DFT results

NaCuC₂ [P4/mmm] | r2SCAN+D4 | cell volume V (4 atoms): 67.16 Å³
Rb2Cd8As3P3 [P2/m] | SevenNet-l3i5 (machine-learned potential) | unit cell volume: 439.6 Å³ | number of formula units Z: 1
WNbCu3Al3 [P4mm] | r2SCAN | conventional cell volume: 113.8 Å³ | number of formula units Z: 1
PbMoSe₄ [P1̄] | PET-OMat-S (machine-learned potential) (remark: doubtful: it relaxed to a cell whose proportions differ from the given one's by over 8%) | unit cell volume: 326.1 Å³ | number of formula units Z: 2
Cs₂SeI₄ [I4/mmm] | r2SCAN+D4 | volume of the unit cell: 718.5 Å³ | number of atoms in the cell: 14
Mg₃Zn₅S₇Se [P3m1] | r2SCAN+SOC | volume of the conventional unit cell: 337.6 Å³ | number of formula units Z: 1
Y2ZrCu6 [P6/mmm] | PET-OMat-S (machine-learned potential) | conventional cell volume: 155.3 Å³ | number of formula units Z: 1
YPd₃Ga₄ [P4/mmm] | PBEsol | unit-cell volume: 142.2 Å³ | number of atoms in the cell: 8
WMo3O12 [Pm] | rev-vdW-DF2 | unit cell volume: 204.0 Å³ | number of formula units Z: 1 | volume per atom: 12.75 Å³
SrMgZn2Si2 [C2/m] | HSE06 | cell volume (12 atoms): 245.3 Å³ | volume per atom: 20.44 Å³
KGaTe₂ [I4/mcm] | r2SCAN+rVV10 | conventional cell volume (Z = 4): 503.7 Å³
ZrTaGaC [P3̄m1] | r2SCAN | cell volume V: 124.2 Å³ | number of atoms in the cell: 8
Co₂Rh₃NiAl₆ [Immm] | PET-OMat-S (machine-learned potential) | cell volume (24 atoms): 305.5 Å³
In₃Ga₄BAs₈ [P3m1] | PBEsol | unit cell volume: 377.4 Å³ | number of atoms in the cell: 16
Pb3Sn5 [C222] | LDA | volume of the unit cell: 435.8 Å³ | number of formula units Z: 2 | volume per atom: 27.24 Å³
Hf2VGe2 [P4/mbm] | PET-OMat-S (machine-learned potential) | unit-cell volume: 174.4 Å³ | number of atoms in the cell: 10
NiAs-type molybdenum mononitride | r2SCAN | cell volume (4 atoms): 39.83 Å³
VIr₂ [I4₁/amd] | MACE-MPA-0 (machine-learned potential) | cell volume (Z = 8): 338.0 Å³
Ti₄Ta₂PbC₄Sb₃ [P3̄m1] | PBEsol | cell volume: 476.0 Å³ | number of atoms in the cell: 28 | volume per atom: 17.00 Å³
CoPt2Ni [Pmm2] | PET-OMat-S (machine-learned potential) | conventional cell volume: 53.82 Å³ | number of atoms in the cell: 4
ScInN₂ [R3̄m] | r2SCAN+D3(BJ) | unit-cell volume (hexagonal axes): 142.4 Å³ | number of atoms in the cell: 12
NdMg₂FeO₆ [Pc] | r2SCAN | unit cell volume (20 atoms): 210.6 Å³
Cd₂P₂Se₆ (cadmium phosphorus triselenide) [R3̄] | r2SCAN+rVV10 | unit cell volume (hexagonal axes, 30 atoms): 744.3 Å³
SnSiO₄ [C222₁] | PBE | volume of the conventional unit cell: 417.7 Å³ | number of formula units Z: 4 | volume per atom: 17.40 Å³
HgTe (mercuric telluride) [P4₂/mnm] | optPBE-vdW | unit cell volume: 316.4 Å³ | number of atoms in the cell: 8
Mg₄Ti₂O₅N [P3̄m1] | r2SCAN | cell volume: 113.3 Å³ | number of atoms in the cell: 12
Hf₂BTe [R3̄m] | HSE06 | unit cell volume (hexagonal axes): 226.1 Å³ | number of atoms in the cell: 12 | volume per atom: 18.84 Å³
Mo5W4Al [P4/mmm] | HSE06 | unit cell volume: 155.0 Å³ | number of atoms in the cell: 10 | volume per atom: 15.50 Å³
SrAl₂PtO₆ [R3̄] | r2SCAN | unit cell volume (hexagonal axes, 30 atoms): 389.7 Å³
CaAl₂Se₂S₂ [Cccm] | r2SCAN | cell volume V: 664.7 Å³ | number of atoms in the cell: 28
LaGaO₃ (lanthanum gallate) [Imma] | PBEsol | volume of the conventional unit cell (Z = 4): 234.4 Å³
Ca₂BiSb₂ [Immm] | MACE-MPA-0 (machine-learned potential) | volume of the conventional unit cell: 311.4 Å³ | number of atoms in the cell: 10